Crystal & Space group & Theory & States at the Fermi level [per eV per atom] \\
\hline
cubic ReV & Pm-3m, cubic & DFT-r2SCAN & 0.43 \\
monoclinic Zn2Ba3Sb2As2 & C2/m, monoclinic & r2SCAN+rVV10 & 0.085 \\
orthorhombic GaIn5Rh6 & Cmmm, orthorhombic & DFT-r2SCAN & 0.56 \\
hexagonal IrRu3Y2 & P6_3/mmc, hexagonal & DFT-r2SCAN & 0.80 \\
tetragonal Sn4Mg3ScBa2 & P-4m2, tetragonal & DFT-r2SCAN & 0.29 \\
rhombohedral RhLa2Se & R-3m, rhombohedral & r2SCAN+rVV10 & 0.61 \\
hexagonal Bi2MnEr6 & P-62m, hexagonal & r2SCAN+rVV10 & 0.38 \\
monoclinic La8Sb3P3 & C2, monoclinic & r2SCAN+rVV10 & 0.83 \\
monoclinic La3PTe2 & C2/m, monoclinic & r2SCAN+rVV10 & 0.47 \\
TiNi12Al3 & P4/mmm & DFT-r2SCAN & 0.58 \\
hexagonal In4Pd2Y3 & P-6, hexagonal & DFT-r2SCAN & 0.37 \\
monoclinic Ir2SrSb2 & C2/m, monoclinic & DFT-r2SCAN & 0.34 \\
Mg8PtGe2 & C2/m & DFT-r2SCAN & 0.20 \\
monoclinic GaBa6Br5 & C2/m, monoclinic & r2SCAN+rVV10 & 0.40 \\
rhombohedral Sn3CoAg2Se8 & R-3m, rhombohedral & DFT-r2SCAN & 0.20 \\
monoclinic Yb6Cl13 & C2/c, monoclinic & DFT-r2SCAN & 1.08 \\
orthorhombic InMnZnS4 & Imma, orthorhombic & DFT-r2SCAN & 0.16 \\
RbCr4TiSe8 & C2/m & DFT-r2SCAN & 0.15 \\
AuZn2 & Pnma & DFT-r2SCAN & 0.25 \\
orthorhombic Ru3TaY2 & Cmmm, orthorhombic & DFT-r2SCAN & 0.28 \\
tetragonal Cu3La4O4Se4 & I-42m, tetragonal & DFT-r2SCAN & 0.35 \\
tetragonal Ru5NbZr4 & P4/mmm, tetragonal & DFT-r2SCAN & 0.40 \\
Pd5Au4 & C2/m & DFT-r2SCAN & 0.85 \\
hexagonal GaSc3O & P6_3/mmc, hexagonal & DFT-r2SCAN & 0.59 \\
hexagonal AuTi4GeN2 & P-6m2, hexagonal & DFT-r2SCAN & 0.43 \\
tetragonal Ga4LaCa3 & P4/mmm, tetragonal & DFT-r2SCAN & 0.57 \\
tetragonal SnFeSr2O6 & P4/mmm, tetragonal & r2SCAN+U & 0.14 \\
tetragonal Ga2PtRhLa & P4/nmm, tetragonal & DFT-r2SCAN & 0.75 \\
TiV14Cr & Cmmm & DFT-r2SCAN & 1.38 \\
tetragonal Ti2RhSr3O9 & P4/mmm, tetragonal & DFT-r2SCAN & 0.14 \\
tetragonal ZnCaAs2 & P4/nmm, tetragonal & DFT-r2SCAN & 0.17 \\
orthorhombic Pt3Co2Cr & Cmmm, orthorhombic & DFT-r2SCAN & 0.54 \\